First-principles data

[LDA+SOC] Ge4 Si1 Sn1 in Imm2, orthorhombic: conventional cell volume = 287.1 Å³, number of formula units Z = 2, volume per atom = 23.92 Å³
[LDA] Al1 Ba1 Ga1 Te4 in I222, orthorhombic: cell volume V (14 atoms) = 461.5 Å³
[PBEsol] Ba2ScLiO4 in P4/mmm: volume of the conventional unit cell (8 atoms) = 133.8 Å³
[HSE06] Ca3PbS4 in Pmmm: conventional cell volume = 193.3 Å³, number of atoms in the cell = 8, volume per atom = 24.16 Å³
[PBEsol] Ba2 N2 Te1 in C2/m, monoclinic: volume of the unit cell (Z = 2) = 267.3 Å³
[PBEsol] Cd7BeS7Se in R3m: cell volume V (hexagonal axes, 48 atoms) = 1144 Å³
[MS1] Ge2 Nb1 Ta1 Zr2 in P-4m2, tetragonal: conventional cell volume = 110.5 Å³, number of formula units Z = 1, volume per atom = 18.42 Å³
[r2SCAN] Hf6CrTe2 in P-62m: cell volume = 187.6 Å³, number of formula units Z = 1, volume per atom = 20.84 Å³
[PBEsol] PbSc3N2 in P63/mmc: conventional cell volume = 180.0 Å³, number of atoms in the cell = 12
[SevenNet-l3i5 (machine-learned potential)] Ge2Sb2Te5 in Cm: unit cell volume (18 atoms) = 580.4 Å³
[PBEsol] Ba1 Cu1 Ge2 in R-3m, rhombohedral: unit cell volume (hexagonal axes, Z = 3) = 266.5 Å³
[PBEsol] Ni3 S1 Se1 in R3, rhombohedral: volume of the unit cell (hexagonal axes) = 204.1 Å³, number of formula units Z = 3, volume per atom = 13.61 Å³
[rev-vdW-DF2] Ga1 In2 P3 in Imm2, orthorhombic: unit cell volume = 293.2 Å³, number of formula units Z = 2
[r2SCAN+U] SrFeSi2O6 in I4/m: volume of the conventional unit cell = 522.8 Å³, number of atoms in the cell = 40
[HSE06] In3 O6 Sc1 in R-3, rhombohedral: unit cell volume (hexagonal axes) = 770.1 Å³, number of formula units Z = 6
[r2SCAN+rVV10] Br1 Se1 Sr1 Tl1 in R3m, rhombohedral: volume of the unit cell (hexagonal axes, Z = 3) = 405.4 Å³
[SevenNet-0 (machine-learned potential)] Al1 As2 Ga3 P2 in Cm, monoclinic: cell volume V = 354.3 Å³, number of formula units Z = 2
[LDA] ilmenite-type lithium metaniobate in R-3, rhombohedral: unit cell volume (hexagonal axes) = 318.2 Å³, number of formula units Z = 6, volume per atom = 10.61 Å³
[r2SCAN] Ba2 Mg1 N6 Re2 in R-3m, rhombohedral: volume of the conventional unit cell (hexagonal axes) = 579.8 Å³, number of atoms in the cell = 33
[r2SCAN] Al1 Cr7 in I4/mmm, tetragonal (remark: doubtful: the cells may be in different spin or electronic states, so their differences needn't come from the stated change): volume of the unit cell = 186.2 Å³, number of atoms in the cell = 16
[r2SCAN] Ba11PbBi8W4O36 in P1: cell volume (Z = 1) = 988.8 Å³, volume per atom = 16.48 Å³
[r2SCAN] Al1 O1 Y3 in Pm-3m, cubic: cell volume V (5 atoms) = 105.1 Å³, volume per atom = 21.02 Å³
[SevenNet-0 (machine-learned potential)] C5 N1 Ti6 in C2/m, monoclinic: cell volume V (24 atoms) = 241.6 Å³, volume per atom = 10.07 Å³
[PET-OMat-S (machine-learned potential)] Cr1 N4 Ti4 in I4/m, tetragonal: unit cell volume (Z = 2) = 185.3 Å³